AM05 gives Pd4Se (P-42_1c) a unit-cell volume (Z = 2) of 152.9 Å³. PBE gives B2 AuZn (Pm-3m) a unit-cell volume (2 atoms) of 32.37 Å³. PBE+D3(BJ) predicts that SnSSe (P-6m2) has a unit-cell volume (Z = 2) of 137.2 Å³. r2SCAN gives Mn6PtGa (P4/mmm) a unit-cell volume of 115.2 Å³ and a number of atoms in the cell of 8. PBE gives Ba2ScTaO6 (Amm2) a unit-cell volume (20 atoms) of 290.4 Å³. SevenNet-l3i5 (machine-learned potential) predicts that Hf2TiCN2 (P3m1) has a unit-cell volume of 68.18 Å³ and a number of formula units Z of 1. vdW-DF3-opt2 gives Ag5Sn (R32) a unit-cell volume (hexagonal axes) of 323.6 Å³ and a number of formula units Z of 3. rMS-RPBEl gives FrRb2Ag3P2 (R-3m) a unit-cell volume (hexagonal axes, Z = 3) of 761.0 Å³. PBEsol predicts that Li2Au (Fm-3m) has a unit-cell volume (12 atoms) of 223.7 Å³. optB88-vdW predicts that TaReTe4 (P-6m2) has a unit-cell volume (6 atoms) of 167.7 Å³. r2SCAN+rVV10 gives HgGa2Ge2Si4Se2 (P-3m1) a unit-cell volume of 258.3 Å³ and a number of formula units Z of 1. PET-OMat-S+D3(BJ) (machine-learned potential) predicts that La8Te11S (C2) has a unit-cell volume of 1546 Å³, a number of atoms in the cell of 40 and a volume per atom of 38.65 Å³. PBE gives CaFe2P2 (I4/mmm) a unit-cell volume (Z = 2) of 145.5 Å³ and a volume per atom of 14.55 Å³. r2SCAN gives Ti3Ir2NiZn2Si (Amm2) a unit-cell volume (Z = 2) of 255.8 Å³. PBEsol predicts that NbWB2 (P-1) (remark: doubtful: it relaxed to a cell whose proportions differ from the given one's by over 8%) has a unit-cell volume of 85.49 Å³ and a number of formula units Z of 2. r2SCAN predicts that TaB (P21/m) has a unit-cell volume (4 atoms) of 45.03 Å³ and a volume per atom of 11.26 Å³. r2SCAN+rVV10 predicts that Cr2AsTe6 (P-31m) has a unit-cell volume of 237.2 Å³ and a number of formula units Z of 1. rVV10 gives C (carbon) (R-3m) a unit-cell volume (hexagonal axes, 12 atoms) of 109.1 Å³. EAM (force field) predicts that PtAgCu4 (Pm) has a unit-cell volume (Z = 1) of 78.46 Å³. r2SCAN predicts that Sr2Cu2Ga (Immm) has a unit-cell volume (10 atoms) of 241.7 Å³. r2SCAN gives Ti3VC3 (Cmcm) a unit-cell volume (28 atoms) of 311.8 Å³. PET-OMat-S (machine-learned potential) gives InMo (P4/nmm) a unit-cell volume (Z = 2) of 77.30 Å³. HSE06+D3 predicts that In8TeS2Se5 (Pm) has a unit-cell volume of 482.2 Å³, a number of formula units Z of 1 and a volume per atom of 30.13 Å³. PBE gives Sr(IO3)2 (strontium iodate) (P2_1) a unit-cell volume of 378.0 Å³ and a number of atoms in the cell of 18. r2SCAN+rVV10 gives MnFeAsTe (Pmm2) a unit-cell volume of 94.32 Å³, a number of atoms in the cell of 4 and a volume per atom of 23.58 Å³. PBE gives CuAuZn2Ge2 (R3m) a unit-cell volume (hexagonal axes, Z = 3) of 323.7 Å³ and a volume per atom of 17.98 Å³. HSE06 gives YMo5 (P4/mmm) a unit-cell volume of 102.9 Å³ and a number of atoms in the cell of 6. r2SCAN gives Pt9Si (Pmma) a unit-cell volume of 309.0 Å³, a number of atoms in the cell of 20 and a volume per atom of 15.45 Å³. r2SCAN predicts that VZnGa2 (P4/mmm) has a unit-cell volume of 56.98 Å³ and a number of atoms in the cell of 4. r2SCAN gives chalcopyrite CdSnAs2 (I-42d) a unit-cell volume of 453.9 Å³ and a number of formula units Z of 4. HSE06+D3 gives 4H-tin diselenide a unit-cell volume (6 atoms) of 147.9 Å³ and a volume per atom of 24.65 Å³. r2SCAN+rVV10 gives Eu(OH)3 (europium hydroxide) (P2_1/m) a unit-cell volume of 128.8 Å³ and a number of atoms in the cell of 14.